Calculated properties

1. Rb2ZrIBr5 (I4mm, tetragonal): r2SCAN+rVV10 band centre from the valence band top (filled shells, Br 4p) -1.90 eV